Computed values

Compound & Symmetry & Theory & Density of states within about 0.4 eV of the Fermi energy [states/eV per atom] \\
\hline
In$_4$N$_2$PAs & P1, triclinic & GGA-PBEsol & 0.152 \\